Computed values

[DFT-r2SCAN] tetragonal AlAs in P4_2/mnm, tetragonal: ω_LO,max = 415 1/cm [measured: AlAs (F-43m): zone-centre LO phonon 49.5 meV]
[DFT-r2SCAN] tetragonal Fe2TiSi in P4/mmm, tetragonal: formation enthalpy = -0.4 eV atom⁻¹
[r2SCAN+rVV10] amorphous germanium-tellurium-sulfur (40 at.% Ge, 43 at.% Te and 17 at.% S) (remark: a learned potential made the glass; this method failed its lab check; its conductivities tend to be low): thermal conductivity (Allen-Feldman, 100 K) = 0.137 W/(m·K), thermal conductivity (Allen-Feldman, 150 K) = 0.144 W/(m·K), thermal conductivity (Allen-Feldman, 200 K) = 0.147 W/(m·K), thermal conductivity (Allen-Feldman, 250 K) = 0.148 W/(m·K), thermal conductivity (Allen-Feldman, 400 K) = 0.150 W/(m·K), thermal conductivity (Allen-Feldman, 500 K) = 0.150 W/(m·K)
[r2SCAN+rVV10] Fm-3m SrF2(110) on P-4m2 AlInAs2(112) [zincblende (110)], fit 2: ideal work of separation = 0.923 J m-2, shortest interatomic distance across the interface = 1.77 Å, interfacial dipole shift = -2.42 eV